DFT results

Ba₂Sr₄N₃H₃ (space group #12), +1% biaxial strain in the (010) plane | PET-MAD-S 1.6 (machine-learned potential) | energy relative to the unstrained structure 0.955 meV per atom | half-trace of the in-plane stress tensor (compression negative) 0.725 GPa